DFT results

1. monoclinic HfO2, W-O pair (W_Hf–O_i): HSE (remark: the host may rearrange around W_Hf–O_i(-3)) binding energy E_b ((W_Hf–O_i)^{3-} from W_Hf^{-} + O_i^{2-}, energy released on pairing) 0.01 eV
2. β-N4Si3, C-P pair (C_N–P_Si): PBE0 binding energy E_b ((C_N–P_Si)^{2+} from C_N^{+} + P_Si^{+}, energy released on pairing) -0.29 eV, binding energy E_b ((C_N–P_Si)^{+} from C_N^{0} + P_Si^{+}, energy released on pairing) 0.48 eV, binding energy E_b ((C_N–P_Si)^{0} from C_N^{-} + P_Si^{+}, energy released on pairing) 1.52 eV, binding energy E_b ((C_N–P_Si)^{2-} from C_N^{-} + P_Si^{-}, energy released on pairing) -0.07 eV
3. cubic In2O3, Hf-Mo pair (Hf_In–Mo_In): HSE (remark: Hf_In–Mo_In(+4) may not be converged) binding energy E_b ((Hf_In–Mo_In)^{4+} from Hf_In^{+} + Mo_In^{3+}, energy released on pairing) -0.93 eV
4. wurtzite AlN, B-Li pair (B_Al–Li_Al): HSE binding energy E_b (E_F at midgap, energy released on pairing) 0.18 eV, binding energy E_b (E_F at the CBM, energy released on pairing) 0.18 eV, binding energy E_b (neutral defects, energy released on pairing) 0.52 eV
5. zinc-blende TeZn, P-vacancy pair (P_Te–Vac_Zn): HSE (remark: P_Te–v_Zn can rearrange into a lower defect) binding energy E_b (E_F at midgap, energy released on pairing) -0.85 eV, binding energy E_b (E_F at the CBM, energy released on pairing) -1.39 eV, binding energy E_b (neutral defects, energy released on pairing) 0.38 eV
6. corundum (Al2O3), Cl-F pair (Cl_O–F_O): HSE (remark: the host may rearrange around Cl_O(-1)) binding energy E_b (E_F at the CBM, energy released on pairing) 1.65 eV
7. hexagonal BN, C-N pair (C_B–N_B): HSE (remark: the host may rearrange around N_B(-1)) binding energy E_b ((C_B–N_B)^{-} from C_B^{0} + N_B^{-}, energy released on pairing) 1.32 eV
8. β-Ga2O3 (space group C2/m), Fe on Ga's site next to interstitial H: HSE binding energy E_b (Fermi level at the host's own trapped hole's level, energy released on pairing) -0.31 eV, binding energy E_b (E_F at midgap, energy released on pairing) 0.02 eV, binding energy E_b (E_F at the CBM, energy released on pairing) 0.70 eV, binding energy E_b (neutral defects, energy released on pairing) 1.09 eV
9. 4H-CSi (space group P63mc), substitutional Be on the Si site complexed with substitutional vanadium on the Si site: r²SCAN binding energy E_b ((Be_Si–V_Si)^{0} from Be_Si^{-} + V_Si^{+}, energy released on pairing) 0.72 eV, binding energy E_b ((Be_Si–V_Si)^{-} from Be_Si^{-} + V_Si^{0}, energy released on pairing) 1.43 eV, binding energy E_b ((Be_Si–V_Si)^{2-} from Be_Si^{2-} + V_Si^{0}, energy released on pairing) 0.38 eV
10. monoclinic GaInO4Zn (space group P2/m), N-vacancy pair (N_O–Vac_Zn), an ordered alloy: HSE (remark: N_O–v_Zn(+3) can rearrange into a lower defect; the host may rearrange around N_O–v_Zn(+3); N_O–v_Zn can rearrange into a lower defect; N_O(+4) may not be converged) binding energy E_b ((N_O–Vac_Zn)^{3+} from N_O^{4+} + Vac_Zn^{-}, energy released on pairing) 5.08 eV
11. baddeleyite (O2Zr), Ge-La pair (Ge_Zr–La_Zr): HSE binding energy E_b (E_F at midgap, energy released on pairing) 0.59 eV, binding energy E_b (E_F at the CBM, energy released on pairing) -0.14 eV, binding energy E_b (neutral defects, energy released on pairing) 0.98 eV
12. sinoite (N2OSi2), vacancy-H pair (Vac_O–H_i): HSE (remark: v_O–H_i(+3) is lower with its parts further apart) binding energy E_b ((Vac_O–H_i)^{3+} from Vac_O^{2+} + H_i^{+}, energy released on pairing) -1.81 eV